Calculated properties

Os(NH3)4(NO)Cl3 [I4mm] by r2SCAN+rVV10 (remark: has imaginary modes) -> most imaginary phonon frequency -135 cm-1, highest phonon frequency 3522 cm-1, highest longitudinal phonon frequency at gamma 3521 cm-1
In₅Pd₆Y [Cmmm, no. 65] by DFT (r2SCAN) -> mean Bader basin volume (Y) 13.9 Å³, mean Bader basin volume (Pd) 19.5 Å³, mean Bader basin volume (In) 17.1 Å³
WBaO₄-II, Nb atom occupying a W lattice site (Nb_W), site 4e at 0.01 0.16 0.42 by r2SCAN with HSE06 band edges (remark: further charges may be stable) -> emission width at 300 K (electron capture at charge 0) 0.77 eV
LaLi₃S₃ [R3̄, no. 148] by DFT (r2SCAN) -> magnetic moment 0.00 μB per atom